Computed values

Formula	Symmetry	Theory	Tuned fraction of short-range exact exchange [%]	Spatial spread of the Wannier orbital on which the hybrid functional is tuned [Å²]
orthorhombic BiSeI (bismuth selenoiodide)	Pnma, #62	an optimally tuned hybrid (PBE-based)	34.0	2.96
rhombohedral NaAgNb2O6	R3, #146	an optimally tuned hybrid (PBE-based)	42.1	0.72
Ba2BiNbO6	R-3	an optimally tuned hybrid (PBE-based)	20.4	1.42
CdSb2O6	P-31m	an optimally tuned hybrid (PBE-based)	25.6	0.87
triclinic PdMo2O7	P1, #1	an optimally tuned hybrid (PBE-based)	26.5	2.18
trigonal CaMg4ZnP4	P3m1, #156	an optimally tuned hybrid (PBE-based)	28.6	3.03
zinc-blende silver(I) iodide	-	an optimally tuned hybrid (PBE-based)	34.9	5.88
orthorhombic MgZnSi2O6	Pbcn, #60	an optimally tuned hybrid (PBE-based)	34.8	0.83
trigonal CuScS2	P3m1, #156	an optimally tuned hybrid (PBE-based)	29.0	2.20
BaI2	R3m	an optimally tuned hybrid (PBE-based)	49.2	2.60
rhombohedral GaAlO3	R-3, #148	an optimally tuned hybrid (PBE-based)	30.5	0.86
orthorhombic K2CuP	Cmcm, #63	an optimally tuned hybrid (PBE-based)	24.4	3.57
orthorhombic Cs2SiP2	Ibam, #72	an optimally tuned hybrid (PBE-based)	24.1	3.66
ScTaO2F4	Amm2	an optimally tuned hybrid (PBE-based)	26.2	1.02
orthorhombic RhO(OH) (rhodium oxyhydroxide)	Pmn21, #31	an optimally tuned hybrid (PBE-based)	15.1	2.69
Ag2ZrBr6	P-31m	an optimally tuned hybrid (PBE-based)	41.7	1.82
monoclinic BiCd2I7	C2, #5	an optimally tuned hybrid (PBE-based)	39.2	2.25
monoclinic LuI2Br	C2/m, #12	an optimally tuned hybrid (PBE-based)	45.0	2.42
rhombohedral CsGeI3 (caesium germanium iodide)	R3m, #160	an optimally tuned hybrid (PBE-based)	41.0	2.65
tetragonal MgBeTe2	I-42d, #122	an optimally tuned hybrid (PBE-based)	40.2	2.89
tetragonal Ca4LaSbTe4	I4/m, #87	an optimally tuned hybrid (PBE-based)	28.7	4.75